crystal & symmetry & case & functional & remark & result \\
\hline
rhombohedral In$_{2}$Al$_{5}$As$_{4}$Bi$_{3}$ & No. 160 & +1.6% strain along [1$\bar{1}$00], no Poisson relaxation & DFT-HSE06 & - & strain energy per atom 2.056 meV per atom; uniaxial stress (tension positive) 1.535 GPa \\
amorphous Ge39Te32Se29 & - & - & r2SCAN with HSE06's shift & a learned potential made the glass & n(1550 nm) 3.470 \\
monoclinic Bi$_{2}$O$_{2}$(SO$_{4}$) & No. 15 & Bi$_{i}$ defect & DFT-HSE06 & - & (+3/+1) thermodynamic transition level above the valence band edge 2.01 eV; (+3/+1) thermodynamic transition level below the conduction band edge 2.02 eV; (+1/-1) thermodynamic transition level above the valence band edge 3.14 eV \\
Zr2AgGa3 & Cm & - & DFT-r2SCAN & - & R at λ = 450 nm 50 %; R at λ = 550 nm 49 %; R at λ = 633 nm 50 %; R at λ = 650 nm 51 % \\
cubic ScPtBi & No. 216 & - & DFT-r2SCAN & - & rms atomic displacement of scandium per Cartesian direction at 0 K 0.044 Å; rms atomic displacement of platinum per Cartesian direction at 0 K 0.032 Å; rms atomic displacement of bismuth per Cartesian direction at 0 K 0.030 Å \\
Bi$_{2}$S$_{0.75}$Se$_{2.25}$ & No. 62 & random substitutional alloy & r2SCAN+rVV10 & - & ΔH$_{mix}$ 5.1 meV per atom; ΔH$_{mix}$/[x(1 − x)] 0.045 eV per shared site; ρ 7.44 g/cm^3; departure of the cell volume from Vegard's law (positive if larger) 0.3 % \\
monoclinic Ba$_{2}$Ag$_{2}$S$_{2}$Se & No. 12 & -1.5% biaxial strain parallel to (001) & SevenNet-l3i5 (machine-learned potential) & - & strain energy per atom 3.075 meV per atom; mean biaxial stress (tension positive) -1.142 GPa \\
tetragonal Nb$_{14}$FePt & No. 123 & - & DFT-r2SCAN & - & ⟨q$_{Bader}$⟩(Nb) 0.18 e; ⟨q$_{Bader}$⟩(Fe) -0.67 e; ⟨q$_{Bader}$⟩(Pt) -1.86 e \\
tetragonal Sc$_{4}$Mg & No. 139 & - & DFT-r2SCAN & - & optical absorption per unit volume of a small spherical particle in water between 400 and 700 nm 24 μm²/μm³; optical absorption per unit volume of a small spherical particle in water between 700 and 1350 nm 7.1 μm²/μm³ \\
monoclinic HfO2 & P21/c & F on O's site next to La on Hf's site & PBE0 & - & pairing energy (> 0 is attractive) for F$_{O}^{+1}$ + La$_{Hf}^{0}$ -> (F$_{O}$-La$_{Hf}$)$^{+1}$ 0.32 eV; pairing energy (> 0 is attractive) for F$_{O}^{+1}$ + La$_{Hf}^{-1}$ -> (F$_{O}$-La$_{Hf}$)$^{0}$ 0.54 eV; pairing energy (> 0 is attractive) for F$_{O}^{-1}$ + La$_{Hf}^{-1}$ -> (F$_{O}$-La$_{Hf}$)$^{-2}$ 0.60 eV \\
tetragonal RaAl$_{4}$ & No. 139 & - & DFT-r2SCAN & - & ε$_{2}$ at 0.5 eV excluding the intraband (Drude) term 27; ε$_{2}$ at 0.75 eV excluding the intraband (Drude) term 25; ε$_{2}$ at 1 eV excluding the intraband (Drude) term 19; ε$_{2}$ at 1.25 eV excluding the intraband (Drude) term 20; ε$_{2}$ at 1.5 eV excluding the intraband (Drude) term 23; ε$_{2}$ at 2 eV excluding the intraband (Drude) term 34 \\
tetragonal AgPN$_{2}$ & No. 122 & - & GW (G0W0@r2SCAN) & - & theoretical E$_{gap}$ 3.48 eV \\
orthorhombic Y$_{7}$Al$_{2}$Te$_{2}$ & No. 44 & - & DFT-r2SCAN & - & formation enthalpy -0.76 eV/atom \\
tetragonal BaPt$_{2}$S$_{3}$ & No. 92 & F$_{S}$ defect, 8b site (0.17, 0.26, 0.75), under growth conditions most favorable to the defect & r2SCAN with HSE06 band edges & further charges may be stable & formation energy with the Fermi level at midgap 2.25 eV \\
Tl2PdI2Br4 & #12 & - & r2SCAN+rVV10 & - & m$_{e}$* 0.48 m_e \\
trigonal CaTa$_{2}$O$_{6}$ (calcium metatantalate) & No. 162 & - & DFT-r2SCAN & without LO-TO splitting & highest optical phonon frequency at Γ 761 1/cm \\
Pm-3m FeCo(110) on I4/mmm Gd2BiO2(101) & - & - & r2SCAN+rVV10 & - & work per unit area to separate the interface into two free surfaces 1.94 J/m²; shortest distance across the interface 2.02 Å; work function of FeCo minus that of Gd$_{2}$BiO$_{2}$ 1.41 eV \\
orthorhombic RbLiCdSeS & No. 20 & - & DFT-PBEsol & - & hole effective mass (harmonic mean over directions) 0.582 m_e; shear modulus (VRH average) 12.29 GPa; VRH Young's modulus 31.75 GPa; maximum zone-centre phonon frequency ω$_{max}$ of the modelled cell 352.5 1/cm; energy relative to the composition-weighted average of RbLiCdS$_{2}$ and RbLiCdSe$_{2}$ in their I$\bar{4}$m2 forms 2.906 meV per atom; polycrystalline Poisson's ratio ν (Hill average) 0.292 \\
C8H8ClCuN2 & P-1 & - & r2SCAN+rVV10 & - & C$_{24}$ 4.4 GPa; C$_{25}$ 4.9 GPa; C$_{26}$ 10.9 GPa; C$_{34}$ -0.7 GPa; C$_{35}$ 0.7 GPa; C$_{36}$ 0.6 GPa \\
rhombohedral RbTbSe$_{2}$ & No. 166 & temperature: 300 K & r2SCAN+rVV10 & - & lattice thermal conductivity κ$_{L}$ in the a direction 3.9 W/m-K; κ$_{L}$,b 3.9 W/m-K; κ$_{L}$,c 2.3 W/m-K \\
cubic YScIr$_{2}$ & No. 225 & - & DFT-r2SCAN & - & number of electrons in occupied 4d states per Y atom 2.3; band center ε_4d − E$_{F}$ of occupied Y states -3.22 eV; number of electrons in occupied 3d states per Sc atom 1.7; band center ε_3d − E$_{F}$ of occupied Sc states -2.82 eV; number of electrons in occupied 5d states per Ir atom 8.1; band center ε_5d − E$_{F}$ of occupied Ir states -2.87 eV \\
Mn2Pd4InSn & R-3m & - & DFT-r2SCAN & - & compression modulus 139 GPa \\
Ag(111)/BaO(001) (rock salt structure) interface & - & - & r2SCAN+rVV10 with HSE06 band edges & - & n-type Schottky barrier 2.34 eV \\
NiTe5 & Cmmm & - & r2SCAN+rVV10 & - & geometric thickness of one layer (without vdW radii) 4.47 Å; centre-to-centre layer separation in the crystal 7.49 Å; closest atomic contact between neighboring layers 3.60 Å \\